At the r2SCAN meta-GGA level, MgZn(TeO₃)₂ in C2/c shows a density ρ of 5.10 g/cm3. At the r2SCAN meta-GGA level, Mg₂In in P6̄2m shows a density ρ of 3.966 g/cm3, a mean nearest-neighbour (NN) spacing of 2.973 Å, a unit-cell parameter a of 8.170 Å, a length of lattice vector c of 3.551 Å and a mean bond length between the In site and its 9 nearest neighbours of 3.034 Å. As measured, it has a = 8.27, c = 3.42 Å (Fe2P type). At the a learned potential level, melt-quenched amorphous Te₇₃Sb₂₁Ga₆ shows a density ρ of 5.910 g/cm3, an atomic density of 28.961 atoms/nm³ and a mean coordination number of 2.992. According to r2SCAN meta-GGA, Li₃Ta₈Ir₈Al₃Sn₅ in R3m has a density ρ of 13.00 g/cm3, an energy relative to the most stable decomposition products of 13 meV per atom and an E_coh of 6.31 eV atom⁻¹. At the r2SCAN meta-GGA level, YScTe₂Se₂ in C2/c shows a density ρ of 5.40 g/cm3 and an E_coh of 4.49 eV atom⁻¹. At the r2SCAN+U level, TlTiVO5 in Pnma shows a density ρ of 5.94 g/cm3 and an energy relative to the most stable decomposition products of 34 meV per atom. According to r2SCAN+rVV10, Bi₈Te₉ in R3̄m has a density ρ of 7.88 g/cm3, an energy relative to the most stable decomposition products of 1 meV per atom, an E_coh of 2.76 eV atom⁻¹ and a D(EF) of 0.01 per eV per atom. At the r2SCAN meta-GGA level, Hf₃TaPt₈ in Immm shows a density ρ of 18.64 g/cm3, a mean nearest-neighbour (NN) spacing of 2.757 Å, a unit-cell parameter a of 4.843 Å, a cell length b of 8.627 Å, a length of lattice vector c of 9.712 Å and an average distance from Hf to its 10 nearest neighbors of 2.828 Å. According to r2SCAN+U, copper(II) molybdate in C2/c has a density ρ of 3.72 g/cm3 and an energy relative to the most stable decomposition products of 61 meV per atom. According to r2SCAN meta-GGA, La₃AgO₅ in C2/m has a density ρ of 6.10 g/cm3, an energy relative to the most stable decomposition products of 42 meV per atom and an E_coh of 6.27 eV atom⁻¹. At the r2SCAN meta-GGA level, CrMn₂AlB₄ in Pmmm shows a density ρ of 5.36 g/cm3. At the r2SCAN meta-GGA level, CsMn₂SbBr₂ in P1̄ shows a density ρ of 4.14 g/cm3, an energy relative to the most stable decomposition products of 81 meV per atom, an E_coh of 3.07 eV atom⁻¹ and a D(EF) of 0.11 per eV per atom. At the r2SCAN meta-GGA level, Yb₂Cu₃Zn₈Al₆ in R3̄m shows a density ρ of 6.91 g/cm3, an E_coh of 2.88 eV atom⁻¹ and a D(EF) of 0.278 per eV per atom. According to HSE06 hybrid DFT, BiSb2Te3 in P-3m1 has a density ρ of 6.81 g/cm3 and an energy relative to the most stable decomposition products of 10 meV per atom. According to r2SCAN+rVV10, melt-quenched amorphous Te₅₅Sb₃₇Se₈ (remark: a learned potential made the glass) has a density ρ of 5.818 g/cm3, an E of 20.937 GPa, a mean coordination number of 2.707, an average bond length of 2.880 Å and a per-atom formation energy of -0.019 eV atom⁻¹. According to r2SCAN meta-GGA, Y₄MgCo in F4̄3m has a density ρ of 4.58 g/cm3, an energy relative to the most stable decomposition products of 19 meV per atom, an E_coh of 3.88 eV atom⁻¹ and a D(EF) of 0.85 per eV per atom. At the r2SCAN+U level, BaMn3Ti18O38 in R-3 shows a density ρ of 4.46 g/cm3 and an energy relative to the most stable decomposition products of -1 meV per atom. According to r2SCAN+rVV10, HfSbTe in Immm has a density ρ of 9.45 g/cm3, an energy relative to the most stable decomposition products of -22 meV per atom, an E_coh of 4.76 eV atom⁻¹ and a D(EF) of 0.15 per eV per atom. According to r2SCAN meta-GGA, trigonal Cr₅S₆ has a density ρ of 4.11 g/cm3, an energy relative to the most stable decomposition products of -2 meV per atom, an E_coh of 4.17 eV atom⁻¹ and a D(EF) of 0.49 per eV per atom. Experimentally, Cr5S6 (P-31c) has a density of 4.261 g/cm³ (x-ray). According to r2SCAN+rVV10, melt-quenched amorphous ZnO-doped SiO₂ (18 mol% ZnO) (remark: a learned potential made the glass) has a density ρ of 2.58 g/cm3. At the r2SCAN+U level, LuCu₂O₄ in I4₁/a shows a density ρ of 8.23 g/cm3 and an energy relative to the most stable decomposition products of -34 meV per atom. According to r2SCAN meta-GGA, TaW3CN3 in Pmm2 has a density ρ of 15.74 g/cm3, a mean nearest-neighbour (NN) spacing of 2.192 Å, a unit-cell parameter a of 2.852 Å, a cell length b of 2.900 Å, a length of lattice vector c of 10.03 Å and a mean bond length between the Ta site and its 6 nearest neighbours of 2.204 Å. At the r2SCAN meta-GGA level, Ba₂BiO₄ in I4/mmm shows a density ρ of 7.08 g/cm3, an energy relative to the most stable decomposition products of 8 meV per atom, an E_coh of 4.76 eV atom⁻¹ and a D(EF) of 0.11 per eV per atom. According to r2SCAN meta-GGA, CrAu₇Bi in Cm has a density ρ of 16.00 g/cm3, an energy relative to the most stable decomposition products of 54 meV per atom, an E_coh of 3.30 eV atom⁻¹ and a D(EF) of 0.33 per eV per atom. According to r2SCAN meta-GGA, Cu₅Si₂S in P1̄ has a density ρ of 6.02 g/cm3, an energy relative to the most stable decomposition products of 54 meV per atom, an E_coh of 4.12 eV atom⁻¹ and a D(EF) of 0.22 per eV per atom. At the r2SCAN meta-GGA level, UFeAl₂ in Cmcm shows a density ρ of 8.49 g/cm3, an energy relative to the most stable decomposition products of -11 meV per atom, an E_coh of 4.60 eV atom⁻¹ and a D(EF) of 0.51 per eV per atom. At the r2SCAN+rVV10 level, AgPbBi3Te3 in Pm-3m shows a density ρ of 8.79 g/cm3, an energy relative to the most stable decomposition products of 196 meV per atom, an E_coh of 2.72 eV atom⁻¹ and a D(EF) of 0.419 per eV per atom. At the r2SCAN+rVV10 level, Bi₆Cr₂O₁₅ in Ccc2 shows a density ρ of 7.49 g/cm3, an energy relative to the most stable decomposition products of -34 meV per atom and an E_coh of 4.45 eV atom⁻¹. At the r2SCAN meta-GGA level, KInTe2 in I4/mcm shows a density ρ of 4.82 g/cm3 and an E_coh of 2.84 eV atom⁻¹. According to r2SCAN meta-GGA, Hf₇Si in Im3̄m has a density ρ of 12.66 g/cm3, an energy relative to the most stable decomposition products of 345 meV per atom, an E_coh of 6.10 eV atom⁻¹ and a D(EF) of 1.24 per eV per atom. According to r2SCAN meta-GGA, SrLa₂Al₃O₉ in P3̄m1 has a density ρ of 6.01 g/cm3, an energy relative to the most stable decomposition products of 25 meV per atom, an E_coh of 6.43 eV atom⁻¹ and a D(EF) of 0.36 per eV per atom. At the r2SCAN+rVV10 level, melt-quenched amorphous Zn₀.₆Sn₀.₂₃In₀.₁₇O₁.₃₁₅ (remark: a learned potential made the glass) shows a density ρ of 6.17 g/cm3.